Calculated properties

compound	symmetry	system	method	remark	result
K3CoO2	Pnma	-	r2SCAN	-	energy above hull 0.0 meV/atom; cohesive energy 3.38 eV/atom; density 2.70 g/cm³
HfZr$_2$Cu$_3$Al$_3$	Amm2	-	r2SCAN	-	interband ε2 (3 eV) 14; interband ε2 (5 eV) 11
YPd$_3$Al$_2$	P6$_3$/mmc	-	r²SCAN+rVV10	-	bulk modulus 131 GPa
CrGa$_2$	P4/mmm	-	r2SCAN	-	shear modulus 52.7 GPa; Young's modulus 128 GPa; Poisson ratio 0.21; density 6.18 g/cm³; hydrostatic bulk modulus 73.2 GPa; universal anisotropy index 2.6
Mg2ScTaO6	R3	Zr substituting for Sc, 1 in 4	mBEEF	doubtful: it includes the strain energy of another functional's geometry	substitution energy 2.0 eV
La$_3$Co$_4$Al$_4$	I-43m	-	r2SCAN	-	density 5.94 g/cm³
CaNiIrGa$_2$	I-4m2	-	r2SCAN	-	shear modulus 44.2 GPa; Young's modulus 116 GPa; Poisson ratio 0.31; density 8.26 g/cm³; hydrostatic bulk modulus 102 GPa; universal anisotropy index 0.29
CaMg$_9$Ga$_3$	C2/m	-	r2SCAN	-	reflectance (450 nm) 78 %; reflectance (550 nm) 78 %; reflectance (633 nm) 78 %; reflectance (650 nm) 79 %